Task: estimate the r2SCAN meta-GGA result for W on Hf's site next to interstitial O in monoclinic HfO2 (P21/c) (remark: W_Hf–O_i(+2) is lower with its parts further apart).
Answer: charge-state transition level (2+/0) referenced to the VBM 0.94 eV

Task: estimate the HSE06 hybrid DFT result for Taᵢ in N₂OSi₂ (Cmc2₁, No. 36).
Answer: charge-state transition level (2-/3-) referenced to the VBM 5.61 eV and charge-state transition level (2-/3-) under the CBM 0.98 eV

Task: estimate the r²SCAN+rVV10 with HSE06 band edges result for Sᵢ in Ba₄S₃Se (Cmmm, No. 65).
Answer: charge-state transition level (2+/+) referenced to the VBM 0.35 eV, charge-state transition level (2+/+) under the CBM 2.64 eV, charge-state transition level (+/0) referenced to the VBM 0.76 eV, charge-state transition level (+/0) under the CBM 2.23 eV, charge-state transition level (0/2-) referenced to the VBM 2.49 eV and charge-state transition level (0/2-) under the CBM 0.50 eV

Q: What does PBE0 give for the (C(Al) + Ca(Al)) complex in sapphire (Al₂O₃) (remark: C_Al–Ca_Al(-4) has rearranged away from the named sites; the host may rearrange around C_Al–Ca_Al(-4); C_Al–Ca_Al(-4) may not be converged)?
A: The charge-state transition level (3-/4-) referenced to the VBM is 7.39 eV.

Q: What does HSE06 hybrid DFT give for O on F's site in tetragonal LaOF (P4/nmm) (remark: further charges may be stable)?
A: The charge-state transition level (0/-) referenced to the VBM is 1.04 eV and the charge-state transition level (0/-) under the CBM is 5.33 eV.

Q: What does DD-RSH-CAM give for Na on Ba's site in cubic BaF2 (Fm-3m) (remark: further charges may be stable)?
A: The charge-state transition level (0/-) referenced to the VBM is 4.00 eV and the charge-state transition level (0/-) under the CBM is 8.47 eV.

Q: What does r²SCAN with HSE06 band edges give for Nb(Sr) in monoclinic Nb₂O₆Sr (remark: further charges may be stable)?
A: The charge-state transition level (3+/2+) referenced to the VBM is 3.30 eV and the charge-state transition level (2+/+) referenced to the VBM is 3.90 eV.

Task: estimate the HSE06 hybrid DFT result for O vacancy in K3(CO3)F (R-3c) (remark: further charges may be stable).
Answer: charge-state transition level (2+/+) referenced to the VBM 0.96 eV, charge-state transition level (2+/+) under the CBM 4.92 eV, charge-state transition level (+/0) referenced to the VBM 2.39 eV and charge-state transition level (+/0) under the CBM 3.49 eV